DFT results

We ran PBEsol+DMFT on NbZr₂Te₃SSe₂ (Cm) and found that its coefficient of the T-linear term in the electronic heat capacity is 10.053 mJ/(mol K²).
We ran r²SCAN on Ca₃MnGa₃Ge₂ (P6̄2m) and found that its E_hull is 106 meV/atom, its cohesion energy is 3.37 eV/atom, its DOS at the Fermi level is 0.32 per eV per atom, its Sommerfeld parameter γ from the bare DOS at E_F is 6.75 mJ/(mol K²) and its mass density is 4.71 g/cm³.
When CaCu₄As₃ (P4/mmm) is calculated with r²SCAN, the E_hull is 18 meV/atom, the cohesion energy is 3.64 eV/atom, the DOS at the Fermi level is 0.26 per eV per atom, the Sommerfeld parameter γ from the bare DOS at E_F is 4.96 mJ/(mol K²) and the mass density is 6.46 g/cm³.
When MnAl₅ (P6̄2m) is calculated with PBEsol+DMFT, the coefficient of the T-linear term in the electronic heat capacity is 5.820 mJ/(mol K²).
We ran r²SCAN on BaNiGa₃ (Cmcm) and found that its E_hull is 104 meV/atom, its cohesion energy is 3.45 eV/atom, its DOS at the Fermi level is 0.51 per eV per atom, its Sommerfeld parameter γ from the bare DOS at E_F is 6.00 mJ/(mol K²) and its mass density is 6.44 g/cm³.
When CuFe₂InSe₄ (I4̄2m) is calculated with r²SCAN, the molar heat capacity at constant volume at 50 K is 72.0 J/(mol K), the molar heat capacity at constant volume at 100 K is 136.0 J/(mol K), the molar heat capacity at constant volume at 200 K is 179.2 J/(mol K), the molar heat capacity at constant volume at 298 K is 189.6 J/(mol K), the molar heat capacity at constant volume at 600 K is 196.8 J/(mol K) and the molar heat capacity at constant volume at 1000 K is 198.4 J/(mol K).
We ran PBEsol+DMFT on HfMoNi2Ge4 (P4mm) and found that its coefficient of the T-linear term in the electronic heat capacity is 16.272 mJ/(mol K²).
When CoIrPt₂ (R3m) is calculated with r²SCAN, the E_hull is 111 meV/atom, the cohesion energy is 5.81 eV/atom, the DOS at the Fermi level is 1.20 per eV per atom, the Sommerfeld parameter γ from the bare DOS at E_F is 11.28 mJ/(mol K²), the mass density is 18.86 g/cm³ and the ΔH_f (incl. SOC) is -0.001 eV/atom.
When Cu₃MgCo₄O₁₂ (Im3̄) is calculated with r2SCAN+U, the DOS at the Fermi level is 0.36 per eV per atom, the Sommerfeld parameter γ from the bare DOS at E_F is 16.8 mJ/(mol K²) and the mass density is 6.11 g/cm³.
We ran r²SCAN on FeNi₄Pt (Cmmm) and found that its E_hull is 26 meV/atom, its cohesion energy is 4.96 eV/atom, its DOS at the Fermi level is 0.65 per eV per atom, its Sommerfeld parameter γ from the bare DOS at E_F is 9.18 mJ/(mol K²), its mass density is 11.5 g/cm³ and its ΔH_f (incl. SOC) is -0.133 eV/atom.
When La₃Y₃Au₄ (Amm2) is calculated with r²SCAN, the E_hull is 43 meV/atom, the cohesion energy is 4.52 eV/atom, the DOS at the Fermi level is 0.94 per eV per atom, the Sommerfeld parameter γ from the bare DOS at E_F is 22.1 mJ/(mol K²), the mass density is 8.88 g/cm³ and the ΔH_f (incl. SOC) is -0.761 eV/atom.
We ran PBEsol+DMFT on YRuO₃ (Pnma) and found that its coefficient of the T-linear term in the electronic heat capacity is 48.180 mJ/(mol K²).
When LuAsO₄ (lutetium arsenate) (I4₁/amd) is calculated with PET-OMAD-S (machine-learned potential), the mean linear expansion coefficient α at room temperature is -0.568 ×10⁻⁶ K⁻¹, the macroscopic Grüneisen parameter at room temperature is -0.081, the Cp (300 K) is 114.84 J/(mol K) and the entropy (298.15 K) is 133.26 J/(mol K).
We ran r2SCAN+U+rVV10 on MnIBr₂ (Cm) and found that its E_hull is 184 meV/atom, its DOS at the Fermi level is 0.55 per eV per atom, its Sommerfeld parameter γ from the bare DOS at E_F is 5.24 mJ/(mol K²), its mass density is 4.71 g/cm³ and its ΔH_f (incl. SOC) is -0.764 eV/atom.
We ran r²SCAN on NbNi14Al (P4/mmm) and found that its E_hull is 47 meV/atom, its cohesion energy is 4.84 eV/atom, its DOS at the Fermi level is 1.03 per eV per atom, its Sommerfeld parameter γ from the bare DOS at E_F is 38.9 mJ/(mol K²) and its mass density is 8.86 g/cm³.
We ran PET-MAD, harmonic, at constant volume, on a structure that the potential relaxed and DFT didn't on Sr₃Nb₂As₄ (Pmn2₁) and found that its harmonic heat capacity at 298 K by a learned potential is 214.2 J/(mol K).
We ran r2SCAN+rVV10 on PtRhTe6 (R-3) and found that its E_hull is 87 meV/atom, its cohesion energy is 3.64 eV/atom, its DOS at the Fermi level is 0.42 per eV per atom, its Sommerfeld parameter γ from the bare DOS at E_F is 7.84 mJ/(mol K²), its mass density is 8.78 g/cm³ and its ΔH_f (incl. SOC) is -0.259 eV/atom.
When Ag₂GeS₃ (Cmc2₁) is calculated with r²SCAN, the molar heat capacity at constant volume at 50 K is 55.8 J/(mol K), the molar heat capacity at constant volume at 100 K is 91.8 J/(mol K), the molar heat capacity at constant volume at 200 K is 126.0 J/(mol K), the molar heat capacity at constant volume at 298 K is 137.4 J/(mol K), the molar heat capacity at constant volume at 600 K is 146.4 J/(mol K) and the molar heat capacity at constant volume at 1000 K is 148.2 J/(mol K).
We ran PET-MAD, harmonic, at constant volume, on a structure that the potential relaxed and DFT didn't on LaHf₃As₄ (P6₃/mmc) and found that its harmonic heat capacity at 298 K by a learned potential is 191.2 J/(mol K).
We ran r²SCAN on La3Mg7Sn4 (C2/m) and found that its E_hull is 12 meV/atom, its cohesion energy is 3.15 eV/atom, its DOS at the Fermi level is 0.29 per eV per atom, its Sommerfeld parameter γ from the bare DOS at E_F is 9.7 mJ/(mol K²), its mass density is 4.80 g/cm³ and its ΔH_f (incl. SOC) is -0.519 eV/atom.
We ran r2SCAN+U, quasi-harmonic to first order, at constant pressure, with the electrons' part, if any on CaCrO3 (Pnma) and found that its C_P (r²SCAN+U, T = 300 K) is 97.5 J/(mol K).
When Mg₃NbIr₄ (P4/mmm) is calculated with PBEsol+DMFT, the coefficient of the T-linear term in the electronic heat capacity is 4.064 mJ/(mol K²).
We ran r2SCAN, quasi-harmonic to first order, at constant pressure, with the electrons' part, if any on AlB₂ (aluminum diboride) (P6/mmm) and found that its constant-pressure heat capacity C_p at room temperature computed with the r2SCAN functional is 48.9 J/(mol K). In the lab, AlB2 (P6/mmm) shows a heat capacity of 43.64 J/(mol K) (AlB2 type).
We ran self-consistent phonons (a learned potential corrected by r2SCAN, on DFT's structure as the potential relaxed it when warm) on Cu2MgSiSeS3 (Cm) and found that its SCPH vibrational entropy S_vib at room temperature (r2SCAN-corrected potential) is 232.0 J/(mol K), its vibrational contribution to the free energy at room temperature by SCPH with an interatomic potential corrected to the r2SCAN level is -3.0 meV/atom, its mean atomic volume at room temperature by SCPH with an r²SCAN-corrected machine-learned force field is 19.56 Å³ per atom and its anharmonicity measure σ at room temperature from SCPH with an r2SCAN-corrected potential is 0.26.
When Zr3NiGa3 (C2/m) is calculated with r²SCAN, the E_hull is 37 meV/atom, the cohesion energy is 4.99 eV/atom, the DOS at the Fermi level is 0.63 per eV per atom, the Sommerfeld parameter γ from the bare DOS at E_F is 10.43 mJ/(mol K²) and the mass density is 7.22 g/cm³.
We ran PBEsol+DMFT on VRe (R3̄m) and found that its coefficient of the T-linear term in the electronic heat capacity is 4.784 mJ/(mol K²).
When Cu₆FeSnS₈ (F4̄3m) is calculated with r²SCAN, the E_hull is 12 meV/atom, the cohesion energy is 3.85 eV/atom, the DOS at the Fermi level is 0.56 per eV per atom, the Sommerfeld parameter γ from the bare DOS at E_F is 21.0 mJ/(mol K²), the mass density is 4.57 g/cm³ and the ΔH_f (incl. SOC) is -0.414 eV/atom.
We ran r²SCAN on Ti₆AgIn₅ (Cmmm) and found that its E_hull is 0.0 meV/atom, its cohesion energy is 3.83 eV/atom, its DOS at the Fermi level is 0.27 per eV per atom, its Sommerfeld parameter γ from the bare DOS at E_F is 7.7 mJ/(mol K²) and its mass density is 7.07 g/cm³.
We ran r²SCAN on Sr₂Zn₄AlGe₃ (P4̄m2) and found that its E_hull is 23 meV/atom, its cohesion energy is 2.89 eV/atom, its DOS at the Fermi level is 0.22 per eV per atom, its Sommerfeld parameter γ from the bare DOS at E_F is 5.1 mJ/(mol K²) and its mass density is 5.63 g/cm³.
When Ta (Im-3m) is calculated with r²SCAN, the molar heat capacity at constant volume at 50 K is 11.2 J/(mol K), the molar heat capacity at constant volume at 100 K is 19.8 J/(mol K), the molar heat capacity at constant volume at 200 K is 23.5 J/(mol K), the molar heat capacity at constant volume at 298 K is 24.3 J/(mol K), the molar heat capacity at constant volume at 600 K is 24.8 J/(mol K) and the molar heat capacity at constant volume at 1000 K is 24.9 J/(mol K). As measured, it has a heat capacity of 25.3 J/(mol K) (273 to 373 K, mean over range).
We ran r²SCAN on Cu₁₃Ge₃WS₁₆ (P4̄3n) and found that its E_hull is 3 meV/atom, its cohesion energy is 4.00 eV/atom, its DOS at the Fermi level is 0.29 per eV per atom, its Sommerfeld parameter γ from the bare DOS at E_F is 22.1 mJ/(mol K²), its mass density is 4.91 g/cm³ and its ΔH_f (incl. SOC) is -0.437 eV/atom.
We ran r²SCAN on Sc2ZrCo4Ge4 (Immm) and found that its E_hull is 20 meV/atom, its cohesion energy is 4.95 eV/atom, its DOS at the Fermi level is 0.53 per eV per atom, its Sommerfeld parameter γ from the bare DOS at E_F is 13.9 mJ/(mol K²) and its mass density is 7.09 g/cm³.